Computed values

[HSEsol] rhombohedral Be1 Te2 Zn1 (R3m): unit cell volume (hexagonal axes, Z = 3) = 298.8 Å³
[r2SCAN] CaMn3Pt2 (P6/mmm): volume of the unit cell = 112.0 Å³, number of atoms in the cell = 6
[HSE06] Hf3AlP (Cmcm): cell volume V (20 atoms) = 396.2 Å³
[r2SCAN] orthorhombic Ga1 Ir4 Sc3 (Pmmm): unit cell volume (8 atoms) = 126.4 Å³